| Compound | Space group | Functional | Result |
|---|---|---|---|
| FeNi2Pd2Cu3 | P4mm | PET-OMat-S (machine-learned potential) | cell volume V (Z = 1) 100.0 Å³ |
| LiLaO2 | R-3m | WC | cell volume V (hexagonal axes, Z = 3) 169.8 Å³ |
| MnCo2Sn | Fm-3m | SOGGA | cell volume V (16 atoms) 203.7 Å³ |
| PbGe2Si5 | P3m1 | HSE06 | cell volume V 182.0 Å³; number of formula units Z 1 |